Simulation summary

Within r2SCAN meta-GGA, rhombohedral LiFeH2 (R-3m) is found to have a net magnetic moment of 0.00 μB per formula unit.

cubic CrCl (Fm-3m) was studied in r2SCAN+U, where its net magnetic moment equals 0.00 μB per formula unit.

monoclinic CrAu5 (P2/m) was studied in AM05 (remark: not the ground state), where its net magnetic moment equals 4.24 μB per formula unit.

B2 HfRu (Pm-3m) was studied in revTPSS, where its net magnetic moment equals 0.00 μB per formula unit.

cubic potassium hexafluoroiodate (KIF6) (F-43m) was studied in PBE0, where its net magnetic moment equals 0.00 μB per formula unit.

Within r2SCAN meta-GGA, cubic magnesium hexafluorotitanate (MgTiF6) (Fm-3m) is found to have a net magnetic moment of 0.00 μB per formula unit.

Within r2SCAN meta-GGA, YMg2Rh3 (P-3m1) is found to have a net magnetic moment of 0.00 μB per formula unit.

SrSc2Te4 (Pnma) was studied in r2SCAN+rVV10, where its net magnetic moment equals 0.00 μB per formula unit.

Within WC, cubic Pt7Ni (Fm-3m) (remark: doubtful; other calculations of this phase find no net moment) is found to have a net magnetic moment of 2.05 μB per formula unit.

Within GGA-PBE, tetragonal K2NiAs2 (I41/amd) is found to have a net magnetic moment of 0.00 μB per formula unit.

orthorhombic YCoWO6 (Pna21) was studied in r2SCAN meta-GGA, where its net magnetic moment equals 0.00 μB per formula unit.

orthorhombic TaFeSb (Pnma) was studied in r2SCAN meta-GGA, where its net magnetic moment equals 0.00 μB per formula unit.

tetragonal V2RuB2 (P4/mbm) was studied in r2SCAN meta-GGA (remark: the magnetic order is undecided), where its net magnetic moment equals 0.69 μB per formula unit.

Within r2SCAN meta-GGA, rhombohedral Cs4BaAu6 (R-3c) is found to have a net magnetic moment of 0.00 μB per formula unit.

triclinic Cr8O21 (P-1) was studied in r2SCAN+U, where its net magnetic moment equals 0.00 μB per formula unit.

Within LAK, BiFeSe3 (R3m) (remark: another spin order may be lower) is found to have a net magnetic moment of 3.12 μB per formula unit.